First-principles data

[DFT (r2SCAN)] amorphous Fe₃₀Co₂₇Cr₂₇Nb₁₆ (remark: a learned potential made the glass; some cells are partly ordered): harmonic c_V at 100 K = 0.233 J/g·K, harmonic c_V at 150 K = 0.307 J/g·K, harmonic c_V at 200 K = 0.344 J/g·K, harmonic c_V at 250 K = 0.364 J/g·K, harmonic c_V at 300 K = 0.375 J/g·K, harmonic c_V at 400 K = 0.387 J/g·K
[r2SCAN+rVV10] amorphous 75.1SiO₂-10.5Al₂O₃-14.4ZrO₂ (mol%) (remark: a learned potential made the glass; the cells have voids): harmonic c_V at 100 K = 0.246 J/g·K, harmonic c_V at 150 K = 0.385 J/g·K, harmonic c_V at 200 K = 0.500 J/g·K, harmonic c_V at 250 K = 0.596 J/g·K, harmonic c_V at 300 K = 0.675 J/g·K, harmonic c_V at 400 K = 0.793 J/g·K
[r2SCAN+rVV10] amorphous Hf46Al26La15Zr13 oxide (remark: a learned potential made the glass): harmonic c_V at 100 K = 0.139 J/g·K, harmonic c_V at 150 K = 0.211 J/g·K, harmonic c_V at 200 K = 0.269 J/g·K, harmonic c_V at 250 K = 0.312 J/g·K, harmonic c_V at 300 K = 0.345 J/g·K, harmonic c_V at 400 K = 0.386 J/g·K
[r2SCAN+rVV10] amorphous 52.7B₂O₃-32.1MgO-15.3SiO₂ (mol%) (remark: a learned potential made the glass): harmonic c_V at 500 K = 1.17 J/g·K, harmonic c_V at 600 K = 1.26 J/g·K
[r2SCAN+rVV10] amorphous Ga₂₂S₃₀Se₂₇Te₂₁ (remark: a learned potential made the glass): harmonic c_V at 500 K = 0.332 J/g·K, harmonic c_V at 600 K = 0.335 J/g·K
[r2SCAN+rVV10] amorphous Zn50In29Ga21 oxide (remark: a learned potential made the glass): harmonic c_V at 100 K = 0.205 J/g·K, harmonic c_V at 150 K = 0.292 J/g·K, harmonic c_V at 200 K = 0.358 J/g·K, harmonic c_V at 250 K = 0.406 J/g·K, harmonic c_V at 300 K = 0.440 J/g·K, harmonic c_V at 400 K = 0.483 J/g·K
[r2SCAN+rVV10] amorphous As29Ge22Sb10Te39 (remark: a learned potential made the glass): harmonic c_V at 500 K = 0.247 J/g·K, harmonic c_V at 600 K = 0.248 J/g·K
[r2SCAN+rVV10] amorphous 68.2ZrO₂-17.6Ta₂O₅-14.1SiO₂ (mol%) (remark: a learned potential made the glass): harmonic c_V at 100 K = 0.154 J/g·K, harmonic c_V at 150 K = 0.239 J/g·K, harmonic c_V at 200 K = 0.306 J/g·K, harmonic c_V at 250 K = 0.356 J/g·K, harmonic c_V at 300 K = 0.394 J/g·K, harmonic c_V at 400 K = 0.443 J/g·K